Computed values

orthorhombic Be2PN3 (No. 36) | r²SCAN (remark: signs depend on the cell's orientation) | clamped-ion electro-optic coefficient r33 -0.26 pm/V | clamped-ion electro-optic coefficient r13 0.43 pm/V | clamped-ion electro-optic coefficient r51 0.42 pm/V | clamped-ion electro-optic coefficient r42 0.34 pm/V | clamped-ion electro-optic coefficient r23 0.36 pm/V
HgxCd1−xS (x = 0.3125)/InP heterojunction (substrate: InP(110)) | HSE06 + spin-orbit coupling (remark: this method failed a lab check: barrier for electrons) | conduction band offset ΔEc (positive if lower in Hg0.3125Cd0.6875S) 0.493 eV
tetragonal NaAgS (No. 129) | HSE06 | computed band gap Eg 1.28 eV
orthorhombic Y4GeTe3 (No. 65) | r2SCAN+rVV10 | Y 4d projected DOS at the Fermi level (states/eV per Y atom) 0.61 | Ge 4s projected DOS at the Fermi level (states/eV per Ge atom) 0.005 | Ge 4p projected DOS at the Fermi level (states/eV per Ge atom) 0.085 | Te 5s projected DOS at the Fermi level (states/eV per Te atom) 0.004 | Te 5p projected DOS at the Fermi level (states/eV per Te atom) 0.073